Simulation summary

CrZrSi (P4/nmm, tetragonal) | PBE | formation energy per atom: -0.60 eV atom⁻¹
calcite-type indium borate | PET-OMAD-S (machine-learned potential) (remark: without LO-TO splitting) | highest Γ-point phonon frequency: 1212 1/cm
otavite (CdCO3) (R-3c), +1.5% uniaxial strain along [0001] | PBEsol | total energy per atom referenced to zero strain: 0.415 meV per atom | axial stress under uniaxial loading (tensile positive): 0.838 GPa
NbTaZrTe$_{6}$ (P312, trigonal) | r2SCAN+D4 | formation energy per atom: -0.64 eV atom⁻¹